DFT results

formula, space group, theory, remark, result
SnCSi22, "P1, No. 1", DFT (LDA), doubtful: it relaxed to a cell whose proportions differ from the given one's by over 8%, unit cell volume 460.9 Å³; number of atoms in the cell 24; volume per atom 19.20 Å³
SbAlPAs, "P3m1, No. 156", DFT (LDA), -, unit cell volume (Z = 1) 103.5 Å³
CaRu2Ni3, P6/mmm, DFT-PBEsol, -, unit cell volume 85.55 Å³; number of atoms in the cell 6
KYBiTaO6, "P4mm, No. 99", MACE-MPA-0+D3(BJ) (machine-learned potential), -, unit cell volume 152.1 Å³; number of formula units Z 1